Computed values

With SevenNet-0+D3(BJ) (machine-learned potential), we obtain for GaInO3 (space group C2/m) a cell volume of 236.8 Å³ and a number of formula units Z of 4.